Calculated properties

| formula | space group | system | functional | remark | result |
|---|---|---|---|---|---|
| (11$\bar{3}$) MgCdTe$_{2}$ surface | Cm | top layer MgCdTe$_{2}$, then MgCdTe$_{2}$, from the bulk band edges | r2SCAN+rVV10 | - | surface electron affinity 3.79 eV |
| Ca[B(OH)4]2·2H2O | P2/c | holes | r2SCAN + SOC | - | largest ratio of power factor to scattering time at 300 K 7.5 ×10¹⁰ W/(m K² s); largest ratio of power factor to scattering time at 600 K 11 ×10¹⁰ W/(m K² s); largest ratio of power factor to scattering time at 900 K 11 ×10¹⁰ W/(m K² s) |
| a-Si$_{0.419}$N$_{0.581}$:H (26 at.% H, density 2.112 g/cm³) | - | - | r2SCAN+rVV10 | a learned potential made the glass; this method failed its lab check; its conductivities tend to be low | κ$_{AF}$ at 600 K 1.01 W/(m·K) |
| Y$_{2}$AlS | Cmcm | - | DFT-r2SCAN | - | R at λ = 450 nm 35 %; R at λ = 550 nm 45 %; R at λ = 633 nm 49 %; R at λ = 650 nm 49 % |